First-principles data

formula	symmetry	functional	magnetic moment [μB per formula unit]
Cu4WSe5	#20	r2SCAN+rVV10	0.00